DFT results

When hexagonal SnAgCa (space group P$\bar{6}$m2) is calculated with DFT (r2SCAN), the D(E$_F$) with spin-orbit interaction is 0.23 per eV per atom.